- MgK2Cl4 in I4/mmm, No. 139: r2SCAN+rVV10 E above hull 14 meV atom⁻¹, E_coh 3.55 eV/atom, density 2.18 g/cm3
- CuCaP2O7 in P-1, No. 2: r2SCAN shifted to the HSE06 gap static index of refraction (electronic only) 1.67, optical permittivity ε_opt 2.80, 589 nm refractive index 1.69, optical birefringence (λ → ∞) 0.106, optical anisotropy Δn (589 nm) 0.123, Abbe value 44
- NbMnTlTe3 in P21/m, No. 11: r2SCAN+rVV10 ΔE_f -0.5 eV/atom
- Cu2ScSi in Cmcm, No. 63: r²SCAN 400–700 nm absorption cross section per volume of a sphere in water in the small-particle limit 16 μm²/μm³, 700–1350 nm absorption cross section per volume of a sphere in water in the small-particle limit 5.9 μm²/μm³